Calculated properties

## MnHg2Pb2 in Fmmm
DFT-PBEsol results
remark: another spin order may be lower
magnetic moment per formula unit: 2.62 μB

## Dy3Os in Pnma
DFT (r2SCAN) results
remark: 4f moments left out
magnetic moment: 0.00 μB per formula unit

## Fe2O3 in R-3c
DFT-PBE results
remark: other calculations of this phase find no net moment
total magnetic moment: 2.0 μB per formula unit

## MnNiAl2 in P4/mmm
DFT (LDA) results
magnetic moment per formula unit: 1.94 μB

## Pb3Hf2O10 in Pbcn
DFT (r2SCAN) results
magnetic moment: 0.00 μB/formula unit

## Heusler LaAg2In
DFT (r2SCAN) results
total magnetic moment: 0.00 μB per formula unit

## Re2IrGaGe4 in P-4n2
DFT (r2SCAN) results
net magnetic moment: 0.00 μB per formula unit

## L21 MnCu2In
DFT (LDA) results
magnetic moment: 3.69 μB/formula unit